DFT results

Task: estimate the HSE06 result for WNb3C3 (space group R3m, #160).
Answer: computed electronic band gap 0.00 eV

Q: What does HSE06 give for C5H12CuIN2S (space group P-1, #2)?
A: The computed electronic band gap is 4.27 eV.

Q: What does GAM give for CdHg2S2Se (space group R3m) (-2.25% biaxial strain in the (0001) plane, other dimensions held)?
A: The computed electronic band gap is 0.00 eV.

Task: estimate the r²SCAN+rVV10 result for RbHgInI2 (space group C2/m, #12).
Answer: computed electronic band gap 1.66 eV

Q: What does optB88-vdW give for the (101) surface plane of BaScAs (space group P4/nmm, #129) (d_slab = 4.0 Å)?
A: The computed electronic band gap is 0.00 eV.

Q: What does HSE06 give for (ClO2F)(ClO3F) (space group P212121, #19)?
A: The computed electronic band gap is 5.55 eV.

Q: What does r2SCAN give for the (100) surface of SrSnS2 (space group P21/m) (12.6 Å film)?
A: The computed electronic band gap is 1.35 eV.

Q: What does LDA give for CaSnSeTe (space group Pmm2, #25) (keeping the SrSnSeTe lattice)?
A: The computed electronic band gap is 0.52 eV.

Q: What does r2SCAN give for Y5AuAl4 (space group P4/mmm, #123)?
A: The computed electronic band gap is 0.00 eV.

Task: estimate the HSE06 result for TiPtNiZn (space group F222, #22).
Answer: computed electronic band gap 0.00 eV

Q: What does HSEsol give for MnCo (space group Pmma, #51) ((001) plane strained biaxially by +1%)?
A: The computed electronic band gap is 0.00 eV.

Task: estimate the r2SCAN result for La3Sc2S7 (space group C2/m).
Answer: computed electronic band gap 0.00 eV